Calculated properties

YAg2GaS4 (space group P1), Ag vacancy, site 1a at 0.22 0.94 0.44, in the growth that favours it most by r2SCAN with HSE06 band edges (remark: further charges may be stable) → formation energy with the Fermi level at midgap 0.12 eV
AgSnO(PO4) (space group No. 15), Ag interstitial (Ag_i), in equilibrium with the phases into which the crystal would decompose by r2SCAN with HSE06 band edges (remark: further charges may be stable) → formation energy with the Fermi level at midgap 2.11 eV
hexagonal CrSi2, In replacing Si (In_Si), in the growth that favours it most by r2SCAN with HSE06 band edges (remark: further charges may be stable) → formation energy with the Fermi level at midgap 2.38 eV
enargite-type Cu3PSe4, Cu interstitial (Cu_i), in the growth that favours it most by r2SCAN with HSE06 band edges (remark: further charges may be stable) → formation energy with the Fermi level at midgap 1.29 eV
ZnSnSb2 (space group I-42d), Sn vacancy, in the growth that favours it most by r2SCAN+rVV10 with HSE06 band edges (remark: further charges may be stable) → formation energy with the Fermi level at midgap 1.35 eV
Ba3MgTa2O9 (space group No. 164), O-site vacancy (V_O), site 6i at 0.17 0.83 0.68, in the growth that favours it most by r2SCAN with HSE06 band edges (remark: further charges may be stable) → formation energy with the Fermi level at midgap -1.29 eV
HgCd2S3 (space group No. 36), Li replacing Hg (Li_Hg), in the growth that favours it most by r2SCAN+rVV10 with HSE06 band edges (remark: further charges may be stable) → formation energy with the Fermi level at midgap 0.33 eV
orthorhombic SnSe (space group No. 62), As replacing Se (As_Se), in the growth that favours it most by r2SCAN+rVV10 with HSE06 band edges (remark: further charges may be stable) → formation energy with the Fermi level at midgap 0.35 eV
Sr3WO6 (space group No. 148), O-site vacancy (V_O), site 18f at 0.03 0.18 0.41, in the growth that favours it most by r2SCAN with HSE06 band edges (remark: further charges may be stable) → formation energy with the Fermi level at midgap -0.36 eV
TlLuTe2 (space group R-3m), interstitial Tl, in the growth that favours it most by r2SCAN+rVV10 with HSE06 band edges → formation energy with the Fermi level at midgap 2.09 eV
Na2Te2O5 (space group No. 15), Te-site vacancy (V_Te), site 8f at 0.06 0.5 0.18, in the growth that favours it most by r2SCAN with HSE06 band edges → formation energy with the Fermi level at midgap 1.34 eV
M-type HoTaO4, interstitial H (H_i), in the growth that favours it most by r2SCAN with HSE06 band edges → formation energy with the Fermi level at midgap 0.94 eV
BaGe2As2 (space group No. 105), Sn replacing As (Sn_As), in the growth that favours it most by r2SCAN+rVV10 with HSE06 band edges → formation energy with the Fermi level at midgap 1.48 eV
SrS3 (space group P-421m), F on S's site, site 4e at 0.18 0.68 0.47, in the growth that favours it most by r2SCAN with HSE06 band edges → formation energy with the Fermi level at midgap 1.22 eV
Ag2GeTeS2 (space group No. 44), F replacing Te (F_Te), in the growth that favours it most by r2SCAN+rVV10 with HSE06 band edges → formation energy with the Fermi level at midgap 1.42 eV
CaCuP (space group No. 194), Si replacing P (Si_P), in the growth that favours it most by r2SCAN with HSE06 band edges (remark: further charges may be stable) → formation energy with the Fermi level at midgap -0.09 eV
TlDySe2 (space group R-3m), Tl on Se's site, in the growth that favours it most by r2SCAN+rVV10 with HSE06 band edges (remark: further charges may be stable) → formation energy with the Fermi level at midgap 2.61 eV
reidite (ZrSiO4), Al replacing Zr (Al_Zr), in the growth that favours it most by r2SCAN with HSE06 band edges (remark: further charges may be stable) → formation energy with the Fermi level at midgap 1.92 eV
AgCuGeSe3 (space group No. 9), Ge-on-Cu antisite defect (Ge_Cu), in the growth that favours it most by r2SCAN with HSE06 band edges (remark: further charges may be stable) → formation energy with the Fermi level at midgap 1.00 eV
AgZn2InTe4 (space group No. 121), Li replacing Zn (Li_Zn), in the growth that favours it most by r2SCAN+rVV10 with HSE06 band edges → formation energy with the Fermi level at midgap -0.05 eV
Ba3P2Se8 (space group No. 14), Pm replacing Ba (Pm_Ba), site 4e at 0.08 0.01 0.15, in the growth that favours it most by r2SCAN+rVV10 with HSE06 band edges (remark: further charges may be stable) → formation energy with the Fermi level at midgap 1.17 eV
RhSbS3 (space group No. 62), Co replacing Rh (Co_Rh), in the growth that favours it most by r2SCAN with HSE06 band edges → formation energy with the Fermi level at midgap 0.14 eV
Sb4(P2Se6)3 (space group No. 14), Sb-site vacancy (V_Sb), site 4e at 0.39 0.21 0.64, in the growth that favours it most by r2SCAN+rVV10 with HSE06 band edges (remark: further charges may be stable) → formation energy with the Fermi level at midgap 0.67 eV
zinc blende InAs (space group No. 216), Sr replacing In (Sr_In), in the growth that favours it most by r2SCAN+rVV10 with HSE06 band edges → formation energy with the Fermi level at midgap 2.25 eV